Computed values

| Formula | Symmetry | Method | Result |
|---|---|---|---|
| Ti2Co3Rh3 | R-3m | r²SCAN | cell volume V (hexagonal axes, 24 atoms) 304.8 Å³; volume per atom 12.70 Å³ |
| wurtzite germanium carbide | - | r²SCAN | cell volume V 47.71 Å³; number of formula units Z 2 |
| rhombohedral Nb3Mo3AgAl | R3 | PBEsol | cell volume V (hexagonal axes, 24 atoms) 387.8 Å³ |
| rhombohedral LiVI3 | R-3 | r2SCAN+rVV10 | cell volume V (hexagonal axes, 30 atoms) 894.3 Å³ |
| K2CeThTe4 | P2/m | r2SCAN+rVV10 | cell volume V (8 atoms) 294.6 Å³ |
| alpha-Sr2VO4 | I4/mmm | TM | cell volume V (Z = 2) 184.7 Å³ |
| rhombohedral Li3LaTe3 | R-3 | r2SCAN+rVV10 | cell volume V (hexagonal axes, 42 atoms) 1235 Å³ |
| triclinic Ga2Ge3N4 | P1 | r²SCAN | cell volume V (72 atoms) 992.2 Å³; volume per atom 13.78 Å³ |